{"formula": "ScAgGaSn", "sg": "Pmmm", "xc": "r2SCAN", "electric field gradient Vzz at Ga [×10²¹ V/m²]": 6.71, "asymmetry parameter η of the Ga EFG tensor": 0.56, "magnitude of e²qQ/h at the Ga site [MHz]": 27.8, "max. NQR freq. (Ga) [MHz]": 14.6, "electric field gradient Vzz at Sn [×10²¹ V/m²]": 18.3, "asymmetry parameter η of the Sn EFG tensor": 0.42}
{"formula": "Ba6Nb2O11", "sg": "P1", "xc": "r2SCAN", "electron effective mass at 30° from the normal to the ac plane [m_0]": 1.1, "effective mass mn* for electrons 30° away from the a axis [m_0]": 2.9, "electron mass 5° off the ab-plane normal [m_0]": 31}
{"formula": "Cd4BeS5", "sg": "I-4", "xc": "r2SCAN", "largest longitudinal component of the piezoelectric stress tensor in any direction [C/m2]": 0.31, "highest longitudinal piezoelectric charge constant d [pC/N]": 4.8, "highest piezoelectric d constant for shear deformation [pC/N]": 8.3, "hydrostatic piezoelectric strain coefficient (magnitude) [pC/N]": 0.0, "maximum g33 over all directions [mV m/N]": 57.4, "largest electromechanical coupling k_t² [%]": 1.1}
{"formula": "lithium scandium pyrophosphate", "sg": "P21", "xc": "r2SCAN", "remark": "signs depend on the cell's orientation", "frequency-doubling coefficient d16 [pm/V]": 0.74, "frequency-doubling coefficient d22 [pm/V]": -0.72, "frequency-doubling coefficient d14 [pm/V]": 0.37, "frequency-doubling coefficient d23 [pm/V]": -0.31}
{"formula": "SrPtSbO6", "sg": "P312", "xc": "r2SCAN", "arithmetic mean of the phonon frequencies [cm⁻¹]": 348, "Debye temperature from the mean phonon frequency [K]": 667, "maximum phonon gap [cm⁻¹]": 72, "zero-point energy (ZPE) [meV per atom]": 64.6, "specific isochoric heat capacity cv at T = 298 K [J/g·K]": 0.344}
{"formula": "Ga2AlP3", "sg": "P3m1", "xc": "MACE-MPA-0 (machine-learned potential)", "lowest optical-branch frequency at the BZ center (negative for an imaginary mode) [cm⁻¹]": 50.48}
{"formula": "IrCuZn4", "sg": "Cmcm", "xc": "r2SCAN", "electric field gradient Vzz at Cu [×10²¹ V/m²]": 5.73, "asymmetry parameter η of the Cu EFG tensor": 0.02, "magnitude of e²qQ/h at the Cu site [MHz]": 30.5, "max. NQR freq. (Cu) [MHz]": 15.2}
{"formula": "Sr5Ga2", "sg": "Ibam", "xc": "r2SCAN", "4d-projected local density of states at the Fermi level per eV per strontium atom": 0.097, "4s-projected local density of states at the Fermi level per eV per gallium atom": 0.002, "4p-projected local density of states at the Fermi level per eV per gallium atom": 0.25}